Simulation summary

PBEsol+D3(BJ) predicts that CdBaAsF (No. 129) has a unit cell volume (8 atoms) of 172.8 Å³ and a volume per atom of 21.60 Å³.